{"compound": "B2 NiMn", "space_group": "Pm-3m", "system": "+3% uniaxial strain along [111]", "method": "r2SCAN+SOC", "net spin moment [μB/atom]": 2.41}